r²SCAN predicts that rhombohedral YTa₂Fe₉ intermetallic (No. 166) has a shear modulus of 95.2 GPa, a Young's modulus (Y) of 239 GPa, a Poisson's ratio σ of 0.26, a D_calc of 9.52 g cm⁻³, a bulk modulus of elasticity of 165 GPa and a universal anisotropy factor A_U of 0.11.
r²SCAN gives Ta4AuC2S (P-6m2) a shear modulus of 112 GPa, a Young's modulus (Y) of 288 GPa, a Poisson's ratio σ of 0.29, a D_calc of 14.3 g cm⁻³, a bulk modulus of elasticity of 223 GPa and a universal anisotropy factor A_U of 0.15.
r²SCAN gives cubic SrNi₄In intermetallic (No. 216) a shear modulus of 41.0 GPa, a Young's modulus (Y) of 110 GPa, a Poisson's ratio σ of 0.34, a D_calc of 8.02 g cm⁻³, a bulk modulus of elasticity of 113 GPa and a universal anisotropy factor A_U of 0.11.
r2SCAN+rVV10 gives SrThP2 (I41/amd) a shear modulus of 47 GPa and a Young's modulus (Y) of 117 GPa.
r²SCAN predicts that Mo2N (Pmmn) has a shear modulus of 114 GPa, a Young's modulus (Y) of 305 GPa, a Poisson's ratio σ of 0.34, a D_calc of 9.53 g cm⁻³, a bulk modulus of elasticity of 321 GPa and a universal anisotropy factor A_U of 4.1. Experimentally, Mo2N (fcc, Fm-3m) has a Young's modulus of 401 GPa (film, nanoindentation). Experimentally, Mo2N (phase not stated) has a density of 9.46 g/cm³ and a bulk modulus of 301 GPa.
r²SCAN gives tetragonal YPtGa₅ intermetallic (No. 123) a shear modulus of 42.8 GPa, a Young's modulus (Y) of 111 GPa, a Poisson's ratio σ of 0.30, a D_calc of 8.15 g cm⁻³, a bulk modulus of elasticity of 92.8 GPa and a universal anisotropy factor A_U of 0.35.
r²SCAN gives Zr4MoPt (F-43m) a shear modulus of 38.5 GPa, a Young's modulus (Y) of 105 GPa, a Poisson's ratio σ of 0.37, a D_calc of 8.53 g cm⁻³, a bulk modulus of elasticity of 132 GPa and a universal anisotropy factor A_U of 0.08.
r²SCAN predicts that hexagonal lithium palladium arsenide (LiPdAs) (No. 194) has a shear modulus of 22 GPa and a Young's modulus (Y) of 61 GPa.